Simulation summary

- neptunium tetrachloride in C2/m, no. 12: r²SCAN+rVV10 mh* (∥ b) 4.1 mₑ, hole effective mass mh* at 14° from [100] 6.5 mₑ, valence-band hole effective mass at an angle of 14° to the reciprocal axis c* 18 mₑ